Calculated properties

formula, space group, case, experiment, theory, remark, result
In₂Sb₂Se₃Te₃, P1, "sheet, 1 layer thick", -, rVV10, -, E_f -0.18 eV atom⁻¹
NO₃Sc₃, P2₁/m, -, -, r2SCAN, -, K_0 188 GPa
CsPbF5, Imma, -, -, HSE06, -, calculated band gap E_g 4.91 eV
BaN₂V, Cmce, -, -, r2SCAN + SOC, -, E_g (r2SCAN+SOC) 0.33 eV
cubic YH₂(111) on a zinc-blende BN(110) substrate, -, -, -, r2SCAN+rVV10, this method failed a lab check: work of separation, work of separation W_sep 1.56 J/m2
CdMg₅S₆, C2/m, holes, -, HSE06 + SOC, -, thermopower at 900 K for a doping level of 1e+18 cm⁻³ 733 uV/K; thermopower at 900 K for a doping level of 1e+19 cm⁻³ 535 uV/K; thermopower at 900 K for a doping level of 1e+20 cm⁻³ 344 uV/K; thermopower at 900 K for a doping level of 1e+21 cm⁻³ 183 uV/K
BBaBiS₄, C2/m, "Bi-site Ho, at the allowed chemical potentials that minimize its formation energy", -, r2SCAN with HSE06 band edges, further charges may be stable, defect formation energy E^f for a mid-gap Fermi level 0.45 eV
antimony pentoxide, Fdd2, -2% biaxial strain parallel to (001), unstrained Sb2O5 (C2/c): density = 6.7 g/cm³, r2SCAN, -, a-axis lattice constant 8.845 Å; lattice constant b 17.89 Å; unit-cell edge length c 5.046 Å; density ρ 5.383 g cm⁻³; average distance from each atom to its closest neighbor 1.911 Å; smallest first-neighbour distance of antimony 1.903 Å
Dy2CoGe2, C2/m, "(20-1) surface, ending in Dy over DyGe", -, r2SCAN, 4f moments left out, magnetization integrated within the sphere around each topmost Co atom 1.35 Bohr magnetons
β-magnesium sulfate, -, self-trapped hole, -, r2SCAN, -, trapping energy 1.04 eV; level position above the VBM 2.70 eV; distortion energy E_dist 1.66 eV
cesium tetradecahydrononaborate, P-1, -, -, r2SCAN shifted to the HSE06 gap, -, optical absorption edge at 1 μm⁻¹ (direct transitions only) 4.74 eV; calculated absorption onset energy minus bandgap 0.02 eV; optical absorption edge at 10 μm⁻¹ (direct transitions only) 4.76 eV; direct-transition absorption coefficient α(589 nm) 0.00 per μm; η_max of an ideal 0.5 μm thick solar cell (direct transitions only) 0.0 %
Ba2Ag7Zn, P-4m2, -, -, r2SCAN, -, plasma frequency 3.95 eV; Fermi velocity v_F (rms) 6.58 ×10⁵ m/s; ρ_0λ product 22.0 ×10⁻¹⁶ Ω m²; lowest plasma frequency ω_p 2.97 eV; ħω_p (max) 4.36 eV; ρλ product along the best axis 18.3 ×10⁻¹⁶ Ω m²
LiSTl, P4/nmm, -, -, r2SCAN+rVV10, -, hull distance 34 meV per atom; E_coh 3.28 eV atom⁻¹; density ρ 6.30 g cm⁻³; spin-orbit-corrected formation energy per atom -0.886 eV atom⁻¹
AsBiSe₂Te, R3m, holes, -, HSE06 + SOC, -, thermopower at 300 K for a doping level of 1e+18 cm⁻³ 333 uV/K; thermopower at 300 K for a doping level of 1e+19 cm⁻³ 203 uV/K; thermopower at 300 K for a doping level of 1e+20 cm⁻³ 140 uV/K; thermopower at 300 K for a doping level of 1e+21 cm⁻³ 40 uV/K
strontium dithionate, R3, -, -, r2SCAN+rVV10, -, V_zz(Sr) -0.41 ×10²¹ V/m²; asymmetry parameter of the electric field gradient at Sr 0.00; absolute value of eQV_zz/h at the strontium nucleus 3.04 MHz; highest Sr NQR frequency 0.506 MHz
SrFeTi(PO4)3, R3c, -, -, r2SCAN+U shifted to the HSE06 gap, -, optical absorption edge at 1 μm⁻¹ (direct transitions only) 4.20 eV; calculated absorption onset energy minus bandgap 0.15 eV; optical absorption edge at 10 μm⁻¹ (direct transitions only) 4.35 eV; direct-transition absorption coefficient α(589 nm) 0.00 per μm; η_max of an ideal 0.5 μm thick solar cell (direct transitions only) 0.0 %
Ga₄Mg₅, C2/m, -, -, r2SCAN, -, mean net atomic charge of Mg from Bader analysis 1.50 e; mean net atomic charge of Ga from Bader analysis -1.87 e
P4/mbm Hf3Ge2(100) on Pnma CsPbBr3(010), -, -, -, r2SCAN+rVV10, -, shortest nearest-neighbor distance across the interface 2.63 Å; interfacial dipole -1.65 eV
Hf₂Ni₉Zr, P4/mmm, -, -, r2SCAN, -, bare Drude plasma energy 2.31 eV; minimum unscreened ħω_p over polarizations 2.23 eV; lowest plasmon energy ħω_pl 15.72 eV; solar absorptance of an opaque sample 41 %; luminous transmittance T_lum for a 10 nm thin film 9 %; width of the hyperbolic frequency range 0.00 eV
cubic SrTiO₃(100) on a monoclinic Ta₂O₅(110) substrate, -, -, -, r2SCAN+rVV10, -, work of separation W_sep 1.57 J/m2; shortest nearest-neighbor distance across the interface 1.85 Å; interfacial dipole -0.16 eV
Li₅O₄Sc, Pbca, -, -, HSE06, -, calculated band gap E_g 6.24 eV
YSc2S3, P-3m1, -, -, HSE06, -, elastic modulus C33 145.9 GPa; elastic modulus C44 86.22 GPa; polycrystalline Poisson's ratio ν (Hill average) 0.282; longitudinal acoustic velocity (polycrystalline average) 6.587 km s⁻¹; polycrystalline shear wave velocity 3.628 km s⁻¹; Debye temperature from elastic constants 454.8 K
AsIRa₂, R-3m, -, -, r2SCAN+rVV10, -, effective mass of electrons 0.46 m₀
MnVF4, P21/c, -, -, r2SCAN+U, -, root-mean-square displacement of Mn along one axis at 0 K 0.045 Å; root-mean-square displacement of V along one axis at 0 K 0.042 Å; root-mean-square displacement of F along one axis at 0 K 0.065 Å
BaGa₂PdPt, I-4m2, -, -, r2SCAN, -, lightness in the CIE L*a*b* color space 80; a* -4; yellowness (b*) 24; CIELAB chroma C* 24
AuCa₄In₃, P4/mmm, -, -, r2SCAN, -, volume-normalised absorption cross-section of a small spherical particle in water over 400–700 nm 30 μm²/μm³; volume-normalised absorption cross-section of a small spherical particle in water over 700–1350 nm 5.3 μm²/μm³
Gd₇LuO₁₂, I2₁2₁2₁, -, -, r2SCAN, -, m_h* (∥ c) 8.0 m₀; hole effective mass along the b axis 8.8 m₀; effective mass of holes in the a direction 10 m₀
Bi₃Mg, Imm2, -, -, r2SCAN+rVV10, -, (ρλ)_max (worst transport axis) 23.7 ×10⁻¹⁶ Ω m²
CoCr₂Ga, P4/mmm, -, -, r2SCAN, the magnetic order is undecided, total magnetic moment per atom 0.03 μB per atom
CaPd₉Y₂, P4/mmm, -, -, r2SCAN, -, imaginary dielectric function ε_2 (interband only) at 0.5 eV 17; imaginary dielectric function ε_2 (interband only) at 0.75 eV 5.3; imaginary dielectric function ε_2 (interband only) at 1 eV 5.9; imaginary dielectric function ε_2 (interband only) at 1.25 eV 17; imaginary dielectric function ε_2 (interband only) at 1.5 eV 16; imaginary dielectric function ε_2 (interband only) at 2 eV 13
non-crystalline SiO (atomic ratio Si:O = 33.3:66.7), -, "Si-site vanadium, site-to-site average", -, r2SCAN, the same calculation in HSE06 failed its lab check; a learned potential made the glass, charge-state transition level (+1/0) referenced to the VBM 2.15 eV; acceptor ionization energy (0/-1) 4.25 eV; charge-state transition level (-1/-2) referenced to the VBM 7.08 eV
In₀.₆₈₇₅Al₀.₃₁₂₅Sb–In₀.₆₂₅Ga₀.₃₇₅Sb heterointerface (substrate: In₀.₉₃₇₅Al₀.₀₆₂₅Sb(001)), -, -, -, HSE06 + SOC, a layer has next to no gap, conduction band discontinuity ΔE_c (positive if higher in In₀.₆₂₅Ga₀.₃₇₅Sb) -0.428 eV; valence band discontinuity ΔE_v (positive if higher in In₀.₆₈₇₅Al₀.₃₁₂₅Sb) -0.159 eV; calculated energy gap of In₀.₆₈₇₅Al₀.₃₁₂₅Sb 0.489 eV; calculated energy gap of In₀.₆₂₅Ga₀.₃₇₅Sb -0.0970 eV